First-principles data

Task: estimate the PBEsol result for vacancy-ordered double perovskite Rb₂SeBr₆ (at 4 GPa).
Answer: average volume per atom 27.1 A^3/atom

Q: What does PBEsol give for GaAsAl₄N₂P₄ (Cm, monoclinic) (fixed InGaAl₄N₂P₄ cell)?
A: The calculated direct band gap is 0.651 eV.

Q: What does r²SCAN give for PaNpZr2N4 (P2/m)?
A: The minimum Zr–N interatomic distance is 2.28 Å, the minimum Pa–N interatomic distance is 2.43 Å and the minimum Np–N interatomic distance is 2.47 Å.

Task: estimate the PET-MAD-S 1.6+D3(BJ) (machine-learned potential) result for B-V₂O₅ (strained +4.5% in shear between [001] and [010]).
Answer: energy relative to the unstrained structure 3.220 meV/atom and tangential stress 2.222 GPa

Task: estimate the r²SCAN result for Ga₂CoMgLa (P4/mmm, tetragonal).
Answer: La 5d partial density of states at the Fermi level per eV per La atom 0.26, La 4f partial density of states at the Fermi level per eV per La atom 0.032, Co 3d partial density of states at the Fermi level per eV per Co atom 0.23, Ga 4s partial density of states at the Fermi level per eV per Ga atom 0.002 and Ga 4p partial density of states at the Fermi level per eV per Ga atom 0.12

Q: What does r2SCAN+rVV10 shifted to the HSE06 gap give for TlCuTiTe3 (P21/m)?
A: The refractive index extrapolated to infinite wavelength is 4.47, the high-frequency relative permittivity is 20.0, the refractive index n (λ = 589 nm) is 4.27, the long-wavelength Δn is 1.473, the refractive-index anisotropy at 589 nm is 0.593 and the absorption threshold for vertical transitions at α = 1 μm⁻¹ is 0.55 eV.

Task: estimate the r²SCAN result for Y₂TeO₆ (P2₁/c, monoclinic) (absolute temperature 300 K).
Answer: wavenumber below which modes carry 50% of the heat in a polycrystal with 100 nm grains 71 cm-1 and wavenumber below which modes carry 90% of the heat in a polycrystal with 100 nm grains 245 cm-1

Q: What does HSE06 give for Np₂Na₂O₇ (P2₁/c, monoclinic)?
A: The maximum absolute local magnetic moment on Np (atomic-sphere integration) is 0.86 μ_B.

Q: What does MACE-MPA-0 (machine-learned potential) give for V₃N (P6₃22, hexagonal)?
A: The wavenumber of the lowest-lying optical phonon at the Brillouin zone centre (negative if imaginary) is 87.29 cm-1.

Q: What does MS1 give for NaLi2Se3S6 (Imm2) (remark: doubtful: it includes the strain energy of another functional's geometry)?
A: The mixing energy relative to NaLi₂Se₉ and NaLi₂S₉ in the Imm2 structure is 7.192 meV/atom.

Task: estimate the HSE06 result for K2MoF5 (P4/mmm) (remark: not the ground state).
Answer: density 2.846 g/cm3 and lattice parameter a 6.205 Å

Task: estimate the SCAN result for Rh₄La₂Si₄ON (P4/mmm, tetragonal) (superlattice with a 1 + 1 repeat) (remark: doubtful: it includes the strain energy of another functional's geometry).
Answer: heat of formation -1.47 eV per atom

Q: What does r2SCAN+rVV10 give for AgYBaTe₃ (P2₁/m, monoclinic)?
A: The calculated bandgap is 0.85 eV.

Task: estimate the r2SCAN+rVV10 result for tetragonal TiSb₂(112) on a rhombohedral ZnPtF₆(011̄2) substrate (remark: this method failed a lab check: work of separation).
Answer: ideal work of separation 1.50 J/m²

Q: What does r2SCAN+rVV10 give for Cs2OsCl4F2 (I4/mmm)?
A: The hole effective mass in the ab plane is 1.7 m₀.

Task: estimate the MACE-MPA-0 (machine-learned potential) result for BiGd₂O₂ (I4/mmm, tetragonal).
Answer: average volume per atom 21.2 A^3/atom